DFT results

r2SCAN with HSE06 band edges run on largely disordered La3Mg electrode on ZrO2 (remark: a learned potential made the glass; doubtful) finished: Φ_Bp = 4.409 eV
r2SCAN with HSE06 band edges run on Pd3Sr electrode on SiO2 (remark: a learned potential made the glass; doubtful) finished: Φ_Bp = 5.803 eV
r2SCAN+rVV10 with HSE06 band edges run on monolayer BiOI on Ir(110) (remark: this method failed a lab check: a barrier's change between two contacts, against spectra) finished: Φ_Bp = 2.504 eV
r2SCAN with HSE06 band edges run on largely disordered HfIr electrode on Al2O3, with 7 interfacial O atoms per nm² (remark: a learned potential made the glass; doubtful) finished: Φ_Bp = 4.441 eV